Within r2SCAN, monoclinic La3Pd4Zn2 in C2/m, monoclinic is found to have an elastic stiffness C46 of 2.8 GPa.

Within r2SCAN, tetragonal Ni5Zn2GaB2 in P4/mbm, tetragonal is found to have a number of 4p electrons per gallium atom in filled states of 2.8, an occupied Ga 4p band center relative to the Fermi level of -4.29 eV, a number of 2p electrons per boron atom in filled states of 2.9 and an occupied B 2p band center relative to the Fermi level of -5.07 eV.

Within r2SCAN, rhombohedral Ba2CuZn in R3m, rhombohedral (at 3 GPa) is found to have an electronic density of states near the Fermi level (within about 0.2 eV) of 0.845 states/eV per atom and a mean carrier speed at the Fermi energy of 3.851 10⁵ m/s.

tetragonal ScZrInAl in P4mm, tetragonal was studied in r2SCAN, where its scandium site moment equals 0.34 μ_B.

Within r2SCAN, Pr2Ir3Ge5 in Ibam is found to have a Bader volume averaged over Pr sites of 19.4 Å3, a Bader volume averaged over Ir sites of 22.2 Å3 and a Bader volume averaged over Ge sites of 16.3 Å3.

orthorhombic Lu2Zn3Si in Fmmm, orthorhombic was studied in PET-OMAD-S (machine-learned potential), where its V/N equals 17.8 Å3/atom.

Within HSE06 + SOC, the interface of Si0.1875Ge0.8125 with Ge, strained to Si0.5Ge0.5 (110) is found to have an electron barrier from Si0.1875Ge0.8125 into Ge of -0.0287 eV, a hole barrier from Si0.1875Ge0.8125 into Ge of -0.199 eV, a theoretical band gap of Si0.1875Ge0.8125 of 0.776 eV and a theoretical band gap of Ge of 0.548 eV.

Within r2SCAN+rVV10, Y5GeTe4 in I4/m is found to have an Y–Ge nearest-neighbor distance of 2.82 Å and an Y–Te nearest-neighbor distance of 3.06 Å.

Within LDA, cubic Ni2Si in Fm-3m, cubic (in the Ir2Si lattice) is found to have an electronic density of states near the Fermi level (within about 0.2 eV) of 0.799 states/eV per atom, a mean carrier speed at the Fermi energy of 4.069 10⁵ m/s and a maximum site-projected spin moment of 0.000 μ_B.

Within r2SCAN+rVV10, Al(SO4)(OH)·3H2O in P-1 is found to have an electron effective mass at 26° from the normal to the ac plane of 0.54 m_e and an electron effective mass perpendicular to that direction of 0.52 m_e.

Within r2SCAN+rVV10, Ac3As2Se in Immm is found to have a theoretical band gap in the presence of spin-orbit coupling of 0.00 eV.

Within PBE0, N on O's site next to N on O's site in monoclinic ZrO2 in P21/c is found to have an Eb ((N(O)-N(O))^{••••} formed from N(O)^{••} + N(O)^{••}, energy cost of separating the pair) of 3.32 eV, an Eb ((N(O)-N(O))^{•••} formed from N(O)^{•} + N(O)^{••}, energy cost of separating the pair) of 3.71 eV, an Eb ((N(O)-N(O))^{••} formed from N(O)^{•} + N(O)^{•}, energy cost of separating the pair) of 3.37 eV, an Eb ((N(O)-N(O))^{•} formed from N(O)′ + N(O)^{••}, energy cost of separating the pair) of 2.34 eV and an Eb ((N(O)-N(O))′′ formed from N(O)′ + N(O)′, energy cost of separating the pair) of -0.21 eV.

monoclinic YAlAs2 in P2_1/c, monoclinic was studied in r2SCAN+rVV10, where its formation energy equals -0.98 eV atom⁻¹.

Within r2SCAN+rVV10, cubic Rh(100) covered by orthorhombic PbZrO3(001) (distorted by relaxation) (remark: this method missed its lab check) is found to have a total (electronic + ionic) dielectric constant of the film's bulk phase along the interface normal of 89.1 and a bulk electronic dielectric constant of the film material normal to the interface of 5.72.

Within r2SCAN, tetragonal TaNi5Zn4 in P4/mmm, tetragonal is found to have a ρλ along the worst axis of 11.0 ×10⁻¹⁶ Ω m².

monoclinic InBr2Cl in Cm, monoclinic was studied in r2SCAN+rVV10, where its mean net atomic charge of In from Bader analysis equals 1.60 e, its mean net atomic charge of Br from Bader analysis equals -0.50 e and its mean net atomic charge of Cl from Bader analysis equals -0.60 e.

tetragonal AlTa2O6 in P4_2/mnm, tetragonal was studied in r2SCAN, where its energy above the hull (EAH) equals 34 meV per atom, its atomization energy per atom equals 7.13 eV atom⁻¹, its mass per unit volume equals 8.36 g/cm³ and its energy of formation including the spin-orbit interaction equals -3.066 eV atom⁻¹.

Within r2SCAN, Li4RuH6 in R-3c is found to have an energy above the hull (EAH) of 0.0 meV per atom, an atomization energy per atom of 2.91 eV atom⁻¹ and a mass per unit volume of 2.39 g/cm³.

rhombohedral Ba3MgUS6 in R-3c, rhombohedral was studied in r2SCAN+rVV10, where its energy above the hull (EAH) equals 0.0 meV per atom, its atomization energy per atom equals 5.20 eV atom⁻¹, its mass per unit volume equals 5.01 g/cm³ and its energy of formation including the spin-orbit interaction equals -2.190 eV atom⁻¹.

orthorhombic Sc3ZrN4 in Cmmm, orthorhombic was studied in r2SCAN, where its luminous transmittance T_lum for a 10 nm thin film equals 93 %, its spectral extent of optical hyperbolicity equals 0.00 eV and its absorptive part ε2 of the interband dielectric function averaged from 800 to 2500 nm equals 0.86.

Within r2SCAN, DyAsO4 in I41/amd is found to have a heat capacity per unit mass at constant volume and 298 K of 0.365 J/(g K).

Within r2SCAN+rVV10, tetragonal RbAg2Br4 in P4_2/mmc, tetragonal is found to have an EFG Vzz (Rb) of 0.50 ×10²¹ V/m², a Rb-site field-gradient asymmetry parameter of 0.00, a magnitude of the Rb quadrupole coupling constant of 1.61 MHz, a highest-frequency Rb NQR line of 0.805 MHz, an EFG Vzz (Br) of -21.5 ×10²¹ V/m² and a Br-site field-gradient asymmetry parameter of 0.53.

Zr3RuIr2Ga3 in P-62m was studied in r2SCAN, where its V/N equals 16.9 Å3/atom.

tetragonal MnNi2In3 in P4/mmm, tetragonal (at 4.5 GPa) was studied in r2SCAN, where its V/N equals 15.5 Å3/atom.

SrPb3Br8 in R-3m was studied in r2SCAN+rVV10, where its m* of holes parallel to the (001) plane equals 1.2 m_e and its mh* along c equals 1.8 m_e.

Within MS2, orthorhombic PbFeO(BO3) in Pnma, orthorhombic is found to have an isotropic shear modulus of 47.2 GPa, an isotropic modulus of elasticity E of 119 GPa, an effective isotropic Poisson ratio of 0.266, an elastic stiffness coefficient c11 of 84.9 GPa, an elastic stiffness coefficient c12 of 39.1 GPa and an elastic stiffness coefficient c13 of 88.4 GPa.

tetragonal Mg2ZrRh4Ge in P4/mmm, tetragonal was studied in LDA, where its V/N equals 14.5 Å3/atom.

Within r2SCAN, monoclinic BaPbO2 in P2_1/c, monoclinic is found to have an energy offset between the first and second valence bands of 0.00 eV.

Within HSE06, HgCdTe2 in P-4m2 is found to have a theoretical smallest valence-to-conduction band separation at the same k-point of 0.72 eV, a theoretical band gap in the presence of spin-orbit coupling of 0.42 eV and a theoretical smallest direct gap including spin–orbit coupling (SOC) of 0.42 eV.

Within r2SCAN, hexagonal CaPdPt3B in P6/mmm, hexagonal is found to have a number of 4d electrons per palladium atom in filled states of 9.5, an occupied Pd 4d band center relative to the Fermi level of -2.26 eV, a number of 5d electrons per platinum atom in filled states of 9.0, an occupied Pt 5d band center relative to the Fermi level of -3.60 eV, a number of 2p electrons per boron atom in filled states of 2.5 and an occupied B 2p band center relative to the Fermi level of -5.40 eV.

Within HSE06, Rb2LaDySe4 in P2/m (remark: 4f levels left out) is found to have a theoretical smallest valence-to-conduction band separation at the same k-point of 2.82 eV.

Within MACE-MPA-0 (machine-learned potential), tetragonal ZrTiZn in P4/nmm, tetragonal (remark: without LO-TO splitting) is found to have a maximum zone-center phonon frequency (no LO-TO splitting) of 252 cm-1.